Simulation summary

In experiments on unstrained InSe (γ (3R), R3m), the highest zone-centre phonon is 225 cm⁻¹ (single crystal, A1 nonpolar mode, Raman scattering). HSE06+D3 gives InSe in C2/m, #12 (biaxial ε∥ = -1.5%, (100) plane) (remark: without LO-TO splitting) a maximum zone-center phonon frequency (no LO-TO splitting) of 229 1/cm. r2SCAN0 gives PbS2 in I4/mcm, #140 a cell volume per atom of 23.6 Å^3/atom.